Simulation summary

At the PET-OMat-S (machine-learned potential) level, PdNi3Si2 in P-6m2, hexagonal shows a conventional cell volume (6 atoms) of 71.79 Å³.
At the r²SCAN level, K2SnCl6 in P21/c shows a conventional cell volume of 509.9 Å³ and a number of formula units Z of 2.
According to LDA, B2 TmMg has a conventional cell volume of 51.88 Å³, a number of atoms in the cell of 2 and a volume per atom of 25.94 Å³.
At the r2SCAN+rVV10 level, NaTaO3 in R-3c, rhombohedral shows a conventional cell volume (hexagonal axes, 30 atoms) of 351.6 Å³.